DFT results

* PdZn2 (C2/c): r2SCAN meta-GGA E_hull 6 meV per atom, energy of cohesion 2.79 eV/atom, N(EF) 0.25 per eV per atom, bare electronic specific heat coefficient γ 1.77 mJ/(mol K²), density 9.38 g/cc